DFT results

DFT-PBEsol predicts that Cu5Zn4Al in P4/mmm has a unit cell volume of 124.0 Å³ and a number of atoms in the cell of 10.
PBEsol+D3 predicts that Mg3HgSe4 in P-43m, cubic has a cell volume V of 207.8 Å³ and a number of atoms in the cell of 8.
DFT-r2SCAN predicts that Li2Ag2Sn in R3m, rhombohedral has a volume of the unit cell (hexagonal axes) of 263.0 Å³ and a number of formula units Z of 3.
DFT-r2SCAN predicts that Hf3TiC4 in P4/mmm has a cell volume of 95.74 Å³ and a number of formula units Z of 1.
mBEEF predicts that Sc2ZrO in Cmmm, orthorhombic has a cell volume of 142.2 Å³, a number of atoms in the cell of 8 and a volume per atom of 17.78 Å³.
DFT-r2SCAN gives NbVMn in Amm2 a volume of the conventional unit cell of 350.4 Å³, a number of formula units Z of 8 and a volume per atom of 14.60 Å³.
TPSS predicts that K2TaRuO6 in Fm-3m, cubic (remark: doubtful) has a unit cell volume (40 atoms) of 499.0 Å³.
DFT (LDA) predicts that CdTe (cadmium telluride) has a cell volume V (8 atoms) of 260.4 Å³.
MACE-MPA-0 (machine-learned potential) gives NbMoSn2S8 in C2/m, monoclinic a volume of the conventional unit cell (24 atoms) of 538.4 Å³ and a volume per atom of 22.43 Å³.
DFT-HSE06 gives BePb4S3Se2 in I4/mmm, tetragonal a unit cell volume (20 atoms) of 545.1 Å³.
rigid-ion Morse (force field) predicts that tetragonal strontium zirconate in I4/mcm, tetragonal has a cell volume (20 atoms) of 282.4 Å³ and a volume per atom of 14.12 Å³.
DFT-HSE06 gives BaXeF8 in P422, tetragonal a unit cell volume of 149.8 Å³, a number of formula units Z of 1 and a volume per atom of 14.98 Å³.
CHGNet 0.3.0 (machine-learned potential) gives CSi6 in R3m, rhombohedral (remark: doubtful: it relaxed to a cell whose proportions differ from the given one's by over 8%) a unit cell volume (hexagonal axes) of 682.4 Å³, a number of atoms in the cell of 42 and a volume per atom of 16.25 Å³.
r2SCAN+rVV10 gives AgCu2PdCl6 in R-3 a unit cell volume (hexagonal axes) of 623.7 Å³, a number of atoms in the cell of 30 and a volume per atom of 20.79 Å³.
DFT-HSE06 gives TlAlF4 in P4/mmm a cell volume (6 atoms) of 86.46 Å³ and a volume per atom of 14.41 Å³.
DFT-r2SCAN gives BaCu2Ge in P63/mmc a cell volume of 176.5 Å³ and a number of formula units Z of 2.
r2SCAN+rVV10 predicts that TaS2 (tantalum disulfide) in R-3m, rhombohedral has a volume of the unit cell (hexagonal axes) of 179.0 Å³ and a number of formula units Z of 3.
HSE12s gives Cr3MoRu2 in R-3m a unit cell volume (hexagonal axes, Z = 3) of 226.9 Å³.
r2SCAN+U gives La2WO6 in P-3, trigonal a unit-cell volume of 369.1 Å³ and a number of atoms in the cell of 27.
HSE06+D3(BJ) predicts that Nb3S5Se in P3m1, trigonal has a unit-cell volume of 165.2 Å³ and a number of atoms in the cell of 9.
DFT-r2SCAN gives Gd3PdAl5 in P-62m, hexagonal a cell volume V (Z = 1) of 189.4 Å³.
DFT-PBE predicts that PrIrSi3 in I4mm has a unit cell volume (10 atoms) of 180.8 Å³.
r2SCAN+rVV10 gives Bi2MnHfS6 in Pbcn, orthorhombic a volume of the unit cell (40 atoms) of 878.4 Å³.
SevenNet-l3i5 (machine-learned potential) predicts that ScAg5 in Amm2, orthorhombic has a unit cell volume of 221.2 Å³ and a number of formula units Z of 2.